Cr1 Mo1 O3 (space group R3c, no. 161) by r2SCAN -> largest atomic moment 2.20 μB, magnetisation 0.00 T, lead of parallel spins over the best other order -177 meV per magnetic atom